[DFT (r2SCAN)] titanium tantalum silicide (TiTa₃Si₂) (space group Fmm2, orthorhombic): longest distance from Ti to its first shell of neighbours = 3.295 Å